DFT results

crystal  space group  system  theory  result
Sc$_2$Fe$_3$Sn intermetallic  P6$_3$/mmc, hexagonal  -  DFT (r2SCAN)  interband contribution to ε$_2$ at 0.5 eV 40; interband contribution to ε$_2$ at 0.75 eV 47; interband contribution to ε$_2$ at 1 eV 46; interband contribution to ε$_2$ at 1.25 eV 39; interband contribution to ε$_2$ at 1.5 eV 34; interband contribution to ε$_2$ at 2 eV 19
GaSb (gallium antimonide)  -  pair made of a vacant antimony site and a vacant gallium site  DFT (r2SCAN)  metastable acceptor ionization energy (0/−) 0.28 eV; metastable E(−/2−) - E$_{VBM}$ 0.15 eV
Ti5RuPd4  P4/mmm  -  DFT (r2SCAN)  interband contribution to ε$_2$ at 0.5 eV 147; interband contribution to ε$_2$ at 0.75 eV 59; interband contribution to ε$_2$ at 1 eV 34; interband contribution to ε$_2$ at 1.25 eV 21; interband contribution to ε$_2$ at 1.5 eV 17; interband contribution to ε$_2$ at 2 eV 15
Zr2Mo2C3  C2/m  -  DFT (r2SCAN)  elastic constant C$_{11}$ 323 GPa; elastic constant C$_{12}$ 122 GPa; elastic constant C$_{13}$ 196 GPa; elastic constant C$_{22}$ 407 GPa; elastic constant C$_{23}$ 98.9 GPa; elastic constant C$_{33}$ 435 GPa
K$_2$CeAs$_2$O$_6$  P$\bar{3}$m1, trigonal  -  DFT (r2SCAN)  ΔE$_{hull}$ 34 meV per atom; cohesive energy (E$_{coh}$) 4.78 eV/atom; crystal density 3.64 g/cm3
Ra$_2$ScNpO$_6$ (radium scandium neptunium oxide)  Fm$\bar{3}$m, cubic  -  DFT (r2SCAN)  shortest Sc–O distance 2.14 angstrom; shortest Np–O distance 2.15 angstrom; shortest Ra–O distance 3.03 angstrom
SrCaO$_2$ (strontium calcium oxide)  R$\bar{3}$m, rhombohedral  +2% biaxial strain in the (0001) plane  hybrid DFT (HSE06)  calculated E$_g$ 4.89 eV
Ti$_3$B$_4$ (titanium boride)  Immm, orthorhombic  hole carriers  HSE06+SOC  S at carrier concentration 1e+18 cm⁻³ and T = 900 K -3 μV K⁻¹; S at carrier concentration 1e+19 cm⁻³ and T = 900 K -3 μV K⁻¹; S at carrier concentration 1e+20 cm⁻³ and T = 900 K -3 μV K⁻¹; S at carrier concentration 1e+21 cm⁻³ and T = 900 K -2 μV K⁻¹